DFT results

Crystal  Symmetry  Functional  Result
MgRuSn2  Fm-3m  r²SCAN  conventional cell volume (16 atoms) 299.4 Å³
Ge5SSeTe3  Cm  PBEsol  conventional cell volume 479.4 Å³; number of formula units Z 2; volume per atom 23.97 Å³
GdNi3  R-3m, No. 166  r²SCAN  conventional cell volume (hexagonal axes) 513.4 Å³; number of atoms in the cell 36; volume per atom 14.26 Å³
La2Rh12Si7  P-6, No. 174  r²SCAN  conventional cell volume (21 atoms) 318.4 Å³